DFT results

With r2SCAN, we obtain for BaGe (space group Cmcm) a conventional cell volume of 264.9 Å³ and a number of atoms in the cell of 8.
Calculations on Ag2WMg (space group #129) with r2SCAN yield a unit-cell volume of 1373 Å³ and a number of formula units Z of 20.
With SevenNet-l3i5 (machine-learned potential), we obtain for Ge5Si4C (space group #44) a unit-cell volume of 393.0 Å³ and a number of formula units Z of 2.
Calculations on B4NP2As (space group #25) with vdW-DF3-opt2 yield a conventional cell volume (8 atoms) of 116.9 Å³.